- Ti2RhAl5 (space group Cmmm, #65): optB88-vdW volume of the unit cell (16 atoms) 244.1 Å³